First-principles data

defect chalcopyrite magnesium gallium selenide by the study of doping limits (r2SCAN, against HSE06's band edges) -> p-type Fermi-level pinning energy above the valence-band maximum 0.93 eV, n-type dopability limit below the conduction-band minimum (CBM) 0.54 eV
K<sub>2</sub>PtTe<sub>2</sub> (#71) by the study of doping limits (r2SCAN+rVV10, against HSE06's band edges) -> p-type Fermi-level pinning energy above the valence-band maximum -0.89 eV, n-type dopability limit below the conduction-band minimum (CBM) -0.24 eV
InO<sub>6</sub>TeTl (#150) by the study of doping limits (r2SCAN+rVV10, against HSE06's band edges) -> p-type Fermi-level pinning energy above the valence-band maximum 1.63 eV, n-type dopability limit below the conduction-band minimum (CBM) -1.86 eV
Ba2CuO2Cl (R-3m) by the study of doping limits (r2SCAN, against HSE06's band edges) -> p-type Fermi-level pinning energy above the valence-band maximum -0.03 eV